Computed values

formula & symmetry & theory & hole mass (harmonic mean over directions) [m_e] \\
\hline
tetragonal In2GaAl2As5 & #119 & DFT (LDA) & 0.097 \\